Computed values

cubic perovskite potassium tin iodide by PBEsol => unit-cell volume (5 atoms) 228.6 Å³
BaSrAgBi [F-43m] by HSE06 => unit-cell volume 565.3 Å³, number of formula units Z 4
W5O2N6 [No. 186] by HSE06 => unit-cell volume (26 atoms) 290.4 Å³
CdMgTe2 [No. 160] by PET-MAD-S 1.6 (machine-learned potential) => unit-cell volume (hexagonal axes) 413.0 Å³, number of atoms in the cell 12
SnCdPAs [No. 24] by PBEsol => unit-cell volume (16 atoms) 423.1 Å³
Sc2HfSi [I-4] by r2SCAN => unit-cell volume (Z = 8) 662.7 Å³
Na3Cu3Zn2NiO6 [P31m] by PET-OMat-S (machine-learned potential) => unit-cell volume (Z = 1) 189.0 Å³, volume per atom 12.60 Å³
Bi4Au4Ca [No. 87] by r2SCAN => unit-cell volume 485.6 Å³, number of formula units Z 2